First-principles data

We ran PBEsol, with HSE06's band energies on Mg2CaSb2 (space group No. 164) and found that its hole momentum relaxation time is 38 fs, its mobility of holes in the c direction for tetragonal, trigonal or hexagonal symmetry is 340 cm²/(V s), its μp along the axis of maximum hole mobility, from full matrix elements is 340 cm²/(V s), its magnitude of the Seebeck coefficient at a hole concentration of 10¹⁸ cm⁻³ in that model is 330 uV/K, its hole density-of-states effective mass (HSE06 bands) is 0.32 m0 and its electron mobility perpendicular to the c axis in a tetragonal, trigonal or hexagonal crystal is 180 cm²/(V s).